{"formula": "TiNiSb", "sg": "F4̄3m", "xc": "r²SCAN", "maximum phonon frequency [cm-1]": 253, "DOS-weighted average phonon frequency ωav [cm-1]": 169, "first-moment Debye temperature [K]": 324, "widest phononic band gap [cm-1]": 0, "zero-point vibrational energy [meV per atom]": 31.4, "constant-volume specific heat capacity at 298 K [kJ/(kg K)]": 0.308}
{"formula": "CaBiSbO6", "sg": "P-31c", "xc": "r²SCAN", "maximum phonon frequency [cm-1]": 660, "highest zone-center longitudinal optical phonon frequency [cm-1]": 660, "DOS-weighted average phonon frequency ωav [cm-1]": 357, "first-moment Debye temperature [K]": 685, "widest phononic band gap [cm-1]": 76, "zero-point vibrational energy [meV per atom]": 66.4}
{"formula": "Ca₂WO₅", "sg": "C2", "xc": "r²SCAN", "maximum phonon frequency [cm-1]": 910, "highest zone-center longitudinal optical phonon frequency [cm-1]": 864, "DOS-weighted average phonon frequency ωav [cm-1]": 358, "first-moment Debye temperature [K]": 687, "widest phononic band gap [cm-1]": 57, "zero-point vibrational energy [meV per atom]": 66.6}
{"formula": "CaZnPF", "sg": "P4/nmm", "xc": "r²SCAN", "maximum phonon frequency [cm-1]": 431, "highest zone-center longitudinal optical phonon frequency [cm-1]": 431, "DOS-weighted average phonon frequency ωav [cm-1]": 212, "first-moment Debye temperature [K]": 407, "widest phononic band gap [cm-1]": 0, "zero-point vibrational energy [meV per atom]": 39.5}
{"formula": "HoNi4P2", "sg": "P42/mnm", "xc": "r²SCAN", "maximum phonon frequency [cm-1]": 389, "DOS-weighted average phonon frequency ωav [cm-1]": 215, "first-moment Debye temperature [K]": 412, "widest phononic band gap [cm-1]": 52, "zero-point vibrational energy [meV per atom]": 39.9, "constant-volume specific heat capacity at 298 K [kJ/(kg K)]": 0.342}
{"formula": "MgSiP2", "sg": "Pna21", "xc": "r²SCAN", "maximum phonon frequency [cm-1]": 532, "highest zone-center longitudinal optical phonon frequency [cm-1]": 532, "DOS-weighted average phonon frequency ωav [cm-1]": 295, "first-moment Debye temperature [K]": 566, "widest phononic band gap [cm-1]": 49, "zero-point vibrational energy [meV per atom]": 54.8}
{"formula": "Pb6Se5", "sg": "C2/m", "xc": "r²SCAN+rVV10", "remark": "has imaginary modes; may be too low, without LO-TO splitting", "maximum phonon frequency [cm-1]": 159}
{"formula": "alpha-RuP4", "sg": "P21/c", "xc": "r²SCAN", "maximum phonon frequency [cm-1]": 526, "DOS-weighted average phonon frequency ωav [cm-1]": 327, "first-moment Debye temperature [K]": 627, "widest phononic band gap [cm-1]": 15, "zero-point vibrational energy [meV per atom]": 60.7, "constant-volume specific heat capacity at 298 K [kJ/(kg K)]": 0.446}
{"formula": "Y4Ga2O9", "sg": "P21/c", "xc": "r²SCAN", "maximum phonon frequency [cm-1]": 812, "DOS-weighted average phonon frequency ωav [cm-1]": 338, "first-moment Debye temperature [K]": 649, "widest phononic band gap [cm-1]": 51, "zero-point vibrational energy [meV per atom]": 63.0, "constant-volume specific heat capacity at 298 K [kJ/(kg K)]": 0.459}
{"formula": "SrSnGeO₅", "sg": "C2/c", "xc": "r²SCAN", "maximum phonon frequency [cm-1]": 844, "highest zone-center longitudinal optical phonon frequency [cm-1]": 840, "DOS-weighted average phonon frequency ωav [cm-1]": 363, "first-moment Debye temperature [K]": 697, "widest phononic band gap [cm-1]": 110, "zero-point vibrational energy [meV per atom]": 67.6}
{"formula": "YCl₃", "sg": "C2/m", "xc": "r²SCAN+rVV10", "maximum phonon frequency [cm-1]": 313, "highest zone-center longitudinal optical phonon frequency [cm-1]": 311, "DOS-weighted average phonon frequency ωav [cm-1]": 161, "first-moment Debye temperature [K]": 309, "widest phononic band gap [cm-1]": 57, "zero-point vibrational energy [meV per atom]": 30.0}
{"formula": "BiScO₄", "sg": "P2/c", "xc": "r²SCAN", "maximum phonon frequency [cm-1]": 694, "highest zone-center longitudinal optical phonon frequency [cm-1]": 689, "DOS-weighted average phonon frequency ωav [cm-1]": 348, "first-moment Debye temperature [K]": 667, "widest phononic band gap [cm-1]": 0, "zero-point vibrational energy [meV per atom]": 64.6}